Calculated properties

crystal, space group, method, result
rhombohedral Cd₅Zn₂Te₇ (cadmium zinc telluride), R3m, PBEsol, "volume of the unit cell (hexagonal axes, Z = 3) 1364 Å³"
L21 Co₂ScGe, -, PBE, volume of the unit cell 211.4 Å³; number of formula units Z 4; volume per atom 13.21 Å³
tetragonal In₂PBi, I4̄2d, HSEsol, volume of the unit cell (Z = 4) 484.7 Å³
C12H11Cl2HgNOS, P-1, r2SCAN+rVV10, volume of the unit cell (Z = 2) 674.0 Å³
NaLiTa2O6, R3, SevenNet-l3i5 (machine-learned potential), volume of the unit cell (hexagonal axes) 351.0 Å³; number of atoms in the cell 30
orthorhombic SrMgIn intermetallic, Pnma, r²SCAN, volume of the unit cell 366.2 Å³; number of atoms in the cell 12
monoclinic Nb₂CuZn₂Al intermetallic, C2/m, r²SCAN, volume of the unit cell (12 atoms) 175.3 Å³; volume per atom 14.61 Å³
monoclinic Ta₂WMo₆ intermetallic, C2/m, HISS, volume of the unit cell 285.7 Å³; number of formula units Z 2
Sr5CaAu6, Immm, r²SCAN, volume of the unit cell 645.1 Å³; number of atoms in the cell 24; volume per atom 26.88 Å³
fcc K, -, r²SCAN, volume of the unit cell (4 atoms) 307.1 Å³; volume per atom 76.78 Å³
orthorhombic Sn₂Si₂CGe₃, Pmm2, r²SCAN, volume of the unit cell 170.4 Å³; number of formula units Z 1
rhombohedral Ti₄TaV₃C₄ (titanium tantalum vanadium carbide), R3m, HSE06, volume of the unit cell (hexagonal axes) 437.9 Å³; number of atoms in the cell 36
rhombohedral Pb₂TiSnO₆ (lead titanium tin oxide), R3m, PBEsol, "volume of the unit cell (hexagonal axes, Z = 3) 388.3 Å³"
triclinic Ga₇N₃Sb₃As, P1, HSE06, volume of the unit cell 264.0 Å³; number of formula units Z 1; volume per atom 18.86 Å³
full-Heusler SnTiNi₂, -, HSE06, volume of the unit cell 222.1 Å³; number of formula units Z 4
ScTaB3H, R-3m, r²SCAN, "volume of the unit cell (hexagonal axes, Z = 6) 329.8 Å³; volume per atom 9.160 Å³"
rhombohedral Pd₂Be₅B (palladium beryllium boride), R3m, r²SCAN, "volume of the unit cell (hexagonal axes, Z = 3) 229.4 Å³; volume per atom 9.560 Å³"
orthorhombic Sc₂Pt₂Zn intermetallic, Immm, r²SCAN, volume of the unit cell 180.0 Å³; number of formula units Z 2; volume per atom 18.00 Å³
monoclinic V₅Cr₂C₅ (vanadium chromium carbide), C2/m, r²SCAN, volume of the unit cell 240.7 Å³; number of atoms in the cell 24
V6Au6Al2C3, P-3m1, r²SCAN, volume of the unit cell 232.6 Å³; number of atoms in the cell 17
tetragonal Ba₂Pt₃AuSb₄ (barium platinum gold antimonide), P4̄m2, r2SCAN+rVV10, volume of the unit cell 244.2 Å³; number of atoms in the cell 10
orthorhombic SrLuCuS₃ (strontium lutetium copper sulfide), Cmcm, HSE06, volume of the unit cell 509.8 Å³; number of atoms in the cell 24
Zr4Ti4SiGe3, I4mm, PET-MAD-S 1.6 (machine-learned potential), volume of the unit cell 436.8 Å³; number of formula units Z 2
AuGeTe, Pbcn, r2SCAN+D4, volume of the unit cell (Z = 8) 629.5 Å³
cubic Mg₃ZnO₄ (magnesium zinc oxide), Pm3̄m, rigid-ion Morse (force field), volume of the unit cell 75.28 Å³; number of formula units Z 1; volume per atom 9.410 Å³
DyZnAsO, P4/nmm, HSE06, volume of the unit cell 137.9 Å³; number of formula units Z 2; volume per atom 17.24 Å³
tetragonal Na₄InBr₅ (sodium indium bromide), I4/m, PBEsol, volume of the unit cell 561.7 Å³; number of formula units Z 2
orthorhombic SnGe₂O₆, Pbcn, HSE06, volume of the unit cell 357.5 Å³; number of atoms in the cell 36
A-type La₂O₃, -, r2SCAN+rVV10, volume of the unit cell (Z = 1) 81.20 Å³; volume per atom 16.24 Å³
tetragonal CaScAs (calcium scandium arsenide), I4/mmm, r²SCAN, volume of the unit cell 285.6 Å³; number of atoms in the cell 12
orthorhombic NiCu₃ intermetallic, Pmm2, EAM (force field), volume of the unit cell 47.14 Å³; number of atoms in the cell 4
LaNpCl6, P-6, r2SCAN+rVV10, volume of the unit cell (Z = 1) 205.9 Å³; volume per atom 25.74 Å³